Calculated properties

Calculations on BeMnF6 (P21/m) with DFT (r2SCAN) yield an average potential for lithium uptake down to 1.5 V of 3.16 V, a specific capacity for lithium down to 1.5 V of 602 mAh/g and a ΔV/V (Li half-cell, discharged to 1.5 V) of 20 %.